Calculated properties

Na2 O12 P4 Sr1 (C2) by PBEsol => unit-cell volume (Z = 2) 546.8 Å³, volume per atom 14.39 Å³
As3 Ga2 Na6 P1 (Cm) by r2SCAN+D4 => unit-cell volume 563.1 Å³, number of formula units Z 2, volume per atom 23.46 Å³
I2 O1 Ta1 (C2/m) by r2SCAN+D4 => unit-cell volume (Z = 4) 438.2 Å³
Co1 Cr1 Ir2 (P4/mmm) by MACE-MPA-0 (machine-learned potential) => unit-cell volume (Z = 1) 52.25 Å³
Ge3 Pt1 Sr1 (I4mm) by LAK => unit-cell volume 212.2 Å³, number of atoms in the cell 10
Al2 Mn1 Zn1 (I-4m2) by r²SCAN => unit-cell volume 112.1 Å³, number of formula units Z 2
Sc2InGaN4 (C2/m) by PET-OMat-S (machine-learned potential) => unit-cell volume 183.9 Å³, number of atoms in the cell 16
Cu1 O2 Y2 (I4/mmm) by r²SCAN => unit-cell volume (Z = 2) 176.5 Å³, volume per atom 17.65 Å³
Al1 Co1 Mn6 (P4/mmm) by SevenNet-l3i5 (machine-learned potential) => unit-cell volume 91.24 Å³, number of atoms in the cell 8, volume per atom 11.40 Å³
Au1 Ba1 Mg1 (P-62m) by r²SCAN => unit-cell volume (Z = 3) 266.4 Å³
PtTe2 (P21/c) by optB88-vdW => unit-cell volume 160.0 Å³, number of atoms in the cell 6
Au3 Ca1 Sc2 (P4/mmm) by PET-MAD-S 1.6 (machine-learned potential) => unit-cell volume 125.0 Å³, number of atoms in the cell 6